DFT results

HSE06 predicts that a copper vacancy next to oxygen-site chlorine in cuprite Cu2O has a binding energy Eb (EF = Ev + Eg/2, positive = bound) of 1.99 eV.
PBE0 gives Mg on B's site next to a vacancy of B in h-BN in P63/mmc (remark: Mg_B–v_B(-1) has rearranged away from the named sites; Mg_B–v_B can rearrange into a lower defect; v_B can rearrange into a lower defect) a binding energy Eb ((Mg_B–V_B)[-] formed from Mg_B[0] + V_B[-], positive = bound) of 2.95 eV.
HSE06 gives oxygen-site fluorine next to magnesium-site aluminum in B1 MgO a binding energy Eb ((Al_Mg–F_O)[2+] formed from Al_Mg[+] + F_O[+], positive = bound) of -0.58 eV and a binding energy Eb ((Al_Mg–F_O)[0] formed from Al_Mg[+] + F_O[+] + 2 e⁻, positive = bound) of 0.67 eV.
HSE06 gives zirconium-site magnesium next to zirconium-site calcium in monoclinic ZrO2 (remark: the host may rearrange around Ca_Zr–Mg_Zr(-1)) a binding energy Eb ((Ca_Zr–Mg_Zr)[-] formed from Ca_Zr[-] + Mg_Zr[0], positive = bound) of 1.24 eV.
HSE06 gives As on Si's site next to a vacancy of Si in 4H-SiC in P63mc (remark: As_Si–v_Si(+1) can rearrange into a lower defect; As_Si–v_Si can rearrange into a lower defect; v_Si can rearrange into a lower defect) a binding energy Eb ((As_Si–V_Si)[+] formed from As_Si[+] + V_Si[0], positive = bound) of 0.01 eV.
HSE06 predicts that hydrogen at an interstitial site next to indium-site tin in cubic In2O3 has a binding energy Eb (Fermi level at the host's own trapped hole's level, positive = bound) of -0.31 eV, a binding energy Eb (EF = Ev + Eg/2, positive = bound) of -0.31 eV, a binding energy Eb (n-type limit, EF = Ec, positive = bound) of -0.31 eV and a binding energy Eb (neutral pair from neutral constituents, positive = bound) of -0.31 eV.
HSE06 gives hydrogen at an interstitial site next to oxygen-site nitrogen in rutile SnO2 a binding energy Eb (EF = Ev + Eg/2, positive = bound) of 0.88 eV, a binding energy Eb (n-type limit, EF = Ec, positive = bound) of 1.94 eV and a binding energy Eb (neutral pair from neutral constituents, positive = bound) of 2.30 eV.
HSE06 predicts that S on O's site next to interstitial F in alpha-quartz SiO2 in P3221 (remark: S_O–F_i(+3) can rearrange into a lower defect; S_O–F_i(+3) may not be converged; the host may rearrange around S_O–F_i(+3); S_O(+2) may not be converged; the host may rearrange around S_O(+2); F_i(+1) can rearrange into a lower defect; F_i can rearrange into a lower defect) has a binding energy Eb ((S_O–F_i)[3+] formed from S_O[2+] + F_i[+], positive = bound) of 2.18 eV.
r2SCAN gives oxygen-site nitrogen next to oxygen-site fluorine in zircon-type ZrSiO4 (remark: F_O–N_O(+5) may not be converged; the host may rearrange around F_O–N_O(+5); the host may rearrange around N_O(+4)) a binding energy Eb ((F_O–N_O)[5+] formed from F_O[+] + N_O[4+], positive = bound) of -0.82 eV.
HSE06 predicts that hydrogen at an interstitial site next to hafnium-site titanium in hafnon (HfSiO4) has a binding energy Eb ((Ti_Hf–H_i)[+] formed from Ti_Hf[0] + H_i[+], positive = bound) of 0.25 eV, a binding energy Eb ((Ti_Hf–H_i)[0] formed from Ti_Hf[-] + H_i[+], positive = bound) of 0.71 eV, a binding energy Eb ((Ti_Hf–H_i)[2-] formed from Ti_Hf[-] + H_i[-], positive = bound) of -0.29 eV and a binding energy Eb ((Ti_Hf–H_i)[3-] formed from Ti_Hf[2-] + H_i[-], positive = bound) of -0.46 eV.
PBE0 gives hydrogen at an interstitial site next to an aluminum vacancy in 2H-AlN (remark: v_Al can rearrange into a lower defect) a binding energy Eb ((V_Al–H_i)[+] formed from V_Al[0] + H_i[+], positive = bound) of 2.57 eV, a binding energy Eb ((V_Al–H_i)[0] formed from V_Al[-] + H_i[+], positive = bound) of 3.53 eV, a binding energy Eb ((V_Al–H_i)[-] formed from V_Al[2-] + H_i[+], positive = bound) of 4.05 eV and a binding energy Eb ((V_Al–H_i)[2-] formed from V_Al[3-] + H_i[+], positive = bound) of 4.60 eV.
PBE0 predicts that C on Al's site next to Mg on Al's site in alpha-Al2O3 in R-3c has a binding energy Eb ((C_Al–Mg_Al)[3+] formed from C_Al[2+] + Mg_Al[+], positive = bound) of 0.87 eV, a binding energy Eb ((C_Al–Mg_Al)[2+] formed from C_Al[2+] + Mg_Al[0], positive = bound) of 1.08 eV, a binding energy Eb ((C_Al–Mg_Al)[+] formed from C_Al[+] + Mg_Al[0], positive = bound) of 1.12 eV, a binding energy Eb ((C_Al–Mg_Al)[0] formed from C_Al[+] + Mg_Al[-], positive = bound) of 0.82 eV, a binding energy Eb ((C_Al–Mg_Al)[-] formed from C_Al[0] + Mg_Al[-], positive = bound) of 0.36 eV and a binding energy Eb ((C_Al–Mg_Al)[2-] formed from C_Al[-] + Mg_Al[-], positive = bound) of -0.06 eV.
r2SCAN predicts that a scandium vacancy next to oxygen-site fluorine in cubic Sc2O3 has a binding energy Eb ((F_O–V_Sc)[2-] formed from F_O[+] + V_Sc[3-], positive = bound) of 1.33 eV.
r2SCAN predicts that P on In's site next to S on P's site in zinc-blende InP in F-43m has a binding energy Eb ((P_In–S_P)[+] formed from P_In[0] + S_P[+], positive = bound) of 0.92 eV.
r2SCAN predicts that a silicon–nitrogen divacancy in sinoite (Si2N2O) (remark: v_N–v_Si(-3) can rearrange into a lower defect; v_N–v_Si(-3) may not be converged; v_N–v_Si can rearrange into a lower defect; v_N can rearrange into a lower defect; the host may rearrange around v_Si(-2); v_Si can rearrange into a lower defect) has a binding energy Eb ((V_N–V_Si)[3-] formed from V_N[-] + V_Si[2-], positive = bound) of 5.26 eV.
HSE06 gives Se on As's site next to Sn on Ga's site in zinc-blende GaAs in F-43m a binding energy Eb ((Se_As–Sn_Ga)[2+] formed from Se_As[+] + Sn_Ga[+], positive = bound) of -0.48 eV and a binding energy Eb ((Se_As–Sn_Ga)[0] formed from Se_As[+] + Sn_Ga[+] + 2 e⁻, positive = bound) of 0.15 eV.